## ArNi2F6 (#227)
r2SCAN+rVV10 results
site magnetic moment (max.): 0.95 Bohr magnetons
Js: 0.20 T
absolute DOS spin polarization at EF: 100 %
energy gain of the FM state over the most stable alternative spin configuration: 56 meV per magnetic atom

## Ba2PbWO6 (#14)
DFT-HSE06 results
calculated electronic band gap: 2.96 eV

## rock-salt PbSe, uniaxial [001] strain of +3.6%, laterally clamped
DFT-PBE results
CBM effective mass: 0.14 m₀
lab value: unstrained PbSe (Fm-3m): electron mass = 0.3 m_e (density-of-states)

## GdW2O7(OH) (#7)
r2SCAN+U results
ρ: 7.12 g/cm^3
ΔE vs. competing phases: 11 meV atom⁻¹

## HgSi2O4Cl2 (#11)
r2SCAN+rVV10 results
atomic volume: 18.4 Å^3/atom

## TiNbCN (Pmm2)
DFT-PBEsol results
incompressibility: 270 GPa

## LiCo3B2 (#191)
DFT-PBE results
calculated electronic band gap: 0.00 eV

## Hg2O (#15)
r2SCAN+rVV10 results
atomic volume: 18.7 Å^3/atom